LDA gives MoZr2C2N (P3m1, #156) an average DOS within approximately ±0.2 eV of the Fermi level of 0.365 states/eV per atom.
r2SCAN predicts that UZrO4 (P4/mmm, #123) has a crystal density of 8.85 g/cm³ and an atomisation energy per atom of 7.36 eV/atom.
As measured, IrS2 (Pnma) has a formation enthalpy of -138 kJ/mol. r2SCAN gives IrS2 (P42/mnm, #136) a formation enthalpy of -0.30 eV/atom.
As measured, AgBiS2 (phase not stated) has a density of 7.02 g/cm³ (300 K, X-ray density). HSE06 gives AgBiS2 (R-3m, #166) a computed minimum direct band gap of 1.92 eV, a crystal density of 7.07 g/cm³ and an energy above the convex hull of competing phases of 14 meV per atom.
r2SCAN+rVV10 predicts that Si2ClF3 (Cm, #8) has a volume per atom of 19.3 Å^3/atom.
r2SCAN gives Th3NiPd2 (Cmcm, #63) (remark: the magnetic order is undecided) a magnetization M of 0.08 μ_B/atom.
GW (G₀W₀@PBEsol) gives antifluorite Li2Se a computed band gap of 4.30 eV.
r2SCAN+U gives CdFeF6 (P-1) a volume per atom of 13.5 Å^3/atom.